- Ba$_{2}$Mn$_{3}$As$_{2}$O$_{2}$ (I4/mmm, no. 139): r²SCAN + SOC magnetic anisotropy constant K 0.27 MJ/m³, E$_{MCA}$ 0.10 meV per magnetic atom
- Sc2O (I41/amd): hybrid DFT (HSE06) calculated E$_{g}$ 0.00 eV
- Hg$_{3}$BeS$_{4}$ (I$\bar{4}$2m, no. 121): DFT (r2SCAN) V/N 22.4 Å³ per atom
- Nb$_{4}$CrRu$_{3}$ (P4/mmm, no. 123): DFT (r2SCAN) imaginary part of the interband dielectric function at 3 eV 26, imaginary part of the interband dielectric function at 5 eV 18